Calculated properties

amorphous ZrO<sub>2</sub> with a crystalline Ru<sub>3</sub>Cd metal gate; r²SCAN with HSE06 band edges (remark: a learned potential made the glass; doubtful); p-type Schottky barrier height 3.396 eV
Li<sub>3</sub>CaCuN<sub>2</sub> (space group Imma); DFT (r2SCAN); unsigned quadrupole coupling constant (QCC) of Cu 57.3 MHz; highest pure quadrupole resonance frequency of copper 28.7 MHz
beta1-Cu3Al (space group Fm-3m); EAM (force field); mean atomic volume 11.3 Å³/atom
ordered In<sub>0.75</sub>Ga<sub>0.25</sub>N (space group Cm), at 600 K; DFT (r2SCAN); phononic part of the thermal conductivity for heat flow along the crystallographic a axis 22 W/(m·K); lattice contribution to the b-axis thermal conductivity 26 W/(m·K); κ<sub>L</sub> along c 24 W/(m·K)
AgCuCdSiS<sub>4</sub> (space group I-4); DFT (r2SCAN); E<sub>form</sub> -0.60 eV per atom
MgCoCr<sub>4</sub>O<sub>8</sub> (space group F-43m); hybrid DFT (HSE06); theoretical band gap 4.40 eV
Ba<sub>2</sub>BiCoO<sub>6</sub> (space group I4/mmm), cobalt 2p core state, reference: CoTe2, in space group 164; DFT (r2SCAN); initial-state CLS 2.14 eV
stannite-type Cu<sub>2</sub>ZnSiTe<sub>4</sub>; r²SCAN+rVV10; modulus of rigidity (G) 28 GPa; Young's modulus of elasticity 73 GPa